Simulation summary

Al2GeO6Zn (space group #164)
functional: MACE-MPA-0+D3(BJ) (machine-learned potential)
conventional cell volume: 103.7 Å³
number of formula units Z: 1
volume per atom: 10.37 Å³

alpha-quartz O2Si (space group #152)
functional: DFT (PBEsol)
volume of the conventional unit cell (Z = 3): 116.1 Å³

Bi3Sb2Te (space group #164)
functional: hybrid DFT (HSE06)
unit cell volume: 192.2 Å³
number of atoms in the cell: 6

IrPt4 (space group I4/m)
functional: DFT (r2SCAN)
conventional cell volume: 150.6 Å³
number of formula units Z: 2
volume per atom: 15.06 Å³

intermetallic Au2SnBi (space group #187)
functional: MACE-MPA-0 (machine-learned potential)
volume of the conventional unit cell: 100.7 Å³
number of atoms in the cell: 4

C11H13Cl2N3O8 (space group #4)
functional: r2SCAN+rVV10
volume of the unit cell (Z = 2): 737.0 Å³

Xe (space group Pm-3n)
functional: vdW-DF2
volume of the unit cell: 527.4 Å³
number of atoms in the cell: 8

KTa7V2C9 (potassium tantalum vanadium carbide) (space group #123)
functional: DFT (r2SCAN)
unit cell volume (19 atoms): 228.6 Å³

Ba3Li4N6Si2 (space group #12)
functional: DFT (r2SCAN)
unit cell volume: 402.3 Å³
number of formula units Z: 2

NbS2 (niobium sulfide) (space group #164)
functional: PBE+D3(BJ)
unit-cell volume: 54.53 Å³
number of atoms in the cell: 3

tetragonal perovskite Cl3CsPb (space group #127)
functional: r2SCAN+rVV10
conventional cell volume (Z = 2): 346.6 Å³

In3Se (indium selenide) (space group #12)
functional: DFT (PBEsol)
unit cell volume: 206.5 Å³
number of atoms in the cell: 8